DFT results

MgLa2 [Cmcm], -0.5% biaxial strain in the (001) plane
functional: r2SCAN meta-GGA
longest center-to-vertex distance in the La coordination polyhedron: 4.188 angstrom
strain component in the direction normal to (001): 0.290 %